Calculated properties

r2SCAN predicts that Rb₂YTe₃O₁₂ (R-3m, #166) has an E_f of -1.60 eV atom⁻¹.

r2SCAN+rVV10 predicts that K8P2Po (Immm) has an E above hull of 9 meV/atom, a cohesive energy per atom of 2.09 eV atom⁻¹, a ρ of 2.55 g/cc and a formation energy per atom including spin-orbit coupling of -0.531 eV atom⁻¹.

PBEsol gives HfRuSb (F-43m) an average DOS within approximately ±0.4 eV of the Fermi level of 1.023 states/eV per atom.

HSE06 gives the (010) surface of Na5InO4 (Pmmn) (3.8 Å film) a surface ionisation energy of 4.26 eV.

r2SCAN predicts that Ca₂MgPt₂ (Immm, #71) has an atomic volume of 22.0 Å³/atom.

r2SCAN predicts that TaMnFeGe (F-43m) has a K/μ of 1.83, a longitudinal sound velocity vL of 6.04 km s⁻¹, a transverse sound velocity of 3.39 km s⁻¹, a mean sound speed of 3.78 km s⁻¹, a Debye temperature θD of 482 K and a minimum lattice thermal conductivity of 1.3 W m-1 K-1.

HSE06 gives ScGaS₃ (Pnma, #62) an optical permittivity ε_opt of 5.11, a refractive index (RI) of 2.26, an optical birefringence of 0.194, a below-bandgap Fresnel reflectance of 0.149 and a high-frequency polarizability α∞ of 15.9 Å³ per formula unit.

r2SCAN gives Cr₂TiS₄ (Cm, #8) a hole effective mass along b of 0.50 mₑ, a hole mass mh at 22 degrees from [10−1] of 1.1 mₑ and a hole mass mh at 21 degrees from [101] of 2.2 mₑ.